crystal  symmetry  functional  result
lead sulphide  P63/mmc, #194  PBEsol  conventional cell volume (Z = 2) 103.9 Å³
Cs2Ca2H2Cl3F  Fmmm  r2SCAN+SOC  unit-cell volume (40 atoms) 1018 Å³
B2 CoAl  Pm-3m  MS2  cell volume 22.41 Å³; number of formula units Z 1; volume per atom 11.21 Å³
TaVO5  I4mm  SevenNet-l3i5 (machine-learned potential)  volume of the unit cell 247.0 Å³; number of formula units Z 2
CuHg2GaS4  I-42m, #121  HSE06  unit cell volume 356.2 Å³; number of formula units Z 2
MgOs3B4  Cmcm, #63  r2SCAN  cell volume V (Z = 4) 336.0 Å³; volume per atom 10.50 Å³
YSc3InN5  R3m, #160  LDA  conventional cell volume (hexagonal axes) 353.4 Å³; number of atoms in the cell 30
NaPd3H2  P4/mmm, #123  r2SCAN  cell volume (6 atoms) 67.74 Å³; volume per atom 11.29 Å³
CsKS  Pnma, #62  SevenNet-l3i5 (machine-learned potential)  volume of the unit cell (12 atoms) 434.9 Å³
Sc3RhO6  R-3  r2SCAN  volume of the unit cell (hexagonal axes, Z = 6) 697.2 Å³
RhCo2Pt2Al5  P4/mmm, #123  r2SCAN  unit cell volume (10 atoms) 130.0 Å³
In3AlGa2P6  Cm, #8  PET-MAD-S 1.6 (machine-learned potential)  cell volume V 549.5 Å³; number of atoms in the cell 24